Computed values

CaMg5N4 (space group R3m) | r²SCAN | magnetization M 0.00 Bohr magnetons per atom
LiNbSi2O7·3H2O (space group P1) | HSE06 | calculated direct gap Eg^dir 5.41 eV